Calculated properties

ordered Hf<sub>0.5</sub>Ti<sub>0.5</sub>Zn<sub>2</sub>Al in P-6m2 by PET-OMat-S (machine-learned potential) => lowest optical-branch frequency at the BZ center (negative for an imaginary mode) 80.12 cm^-1
V<sub>2</sub>MnPd<sub>9</sub> in P4/mmm, lattice fixed to that of Nb<sub>2</sub>MnPd<sub>9</sub> by PBEsol => magnetization M 0.47 μB per atom
BaSn<sub>2</sub>O<sub>2</sub>(OH)<sub>2</sub> in P2<sub>1</sub>/m by r2SCAN+rVV10 => C<sub>44</sub> 8.1 GPa, C<sub>55</sub> 16.6 GPa, C<sub>66</sub> 9.8 GPa, C<sub>15</sub> -8.9 GPa, C<sub>25</sub> -5.8 GPa, C<sub>35</sub> -7.6 GPa
HoAsO<sub>4</sub> (holmium(III) arsenate) in I4<sub>1</sub>/amd, valence-band holes by HSE06 => maximum power factor divided by relaxation time at 300 K 31 ×10¹⁰ W/(m K² s), maximum power factor divided by relaxation time at 600 K 57 ×10¹⁰ W/(m K² s), maximum power factor divided by relaxation time at 900 K 66 ×10¹⁰ W/(m K² s)
K<sub>3</sub>O<sub>4</sub>F in I4/mmm by r2SCAN (remark: without LO-TO splitting) => highest phonon wavenumber at q = 0 (without LO–TO splitting) 1223 cm^-1
CaMg<sub>6</sub>Y<sub>2</sub> in P6/mmm by PBEsol => density of states within about 0.2 eV of the Fermi energy 0.841 states/eV per atom, VRH shear modulus G 20.57 GPa, Hill-averaged Young's modulus 51.72 GPa, elastic stiffness coefficient c<sub>11</sub> 82.99 GPa, elastic stiffness coefficient c<sub>12</sub> 20.31 GPa, elastic stiffness coefficient c<sub>13</sub> 16.50 GPa
BeZnSi<sub>2</sub>SbP<sub>3</sub> in P1 by r2SCAN => B<sub>0</sub> 84 GPa
ZnIn<sub>2</sub>GeN<sub>4</sub> in Pc, temperature: 300 by r2SCAN => κ<sub>L</sub>,c(300 K) from DFT (r2SCAN) + phonon BTE 40.01 W m⁻¹ K⁻¹